Computed values

We ran r²SCAN on Bi2(AsO5)(OH) (space group Cm) and found that its V/N is 13 Å³/atom.